Simulation summary

Mg2 P2 Rh5 Sc1 in P4/mbm
functional: r2SCAN
reflectance (450 nm): 43 %
reflectance (550 nm): 45 %
reflectance (633 nm): 53 %
reflectance (650 nm): 55 %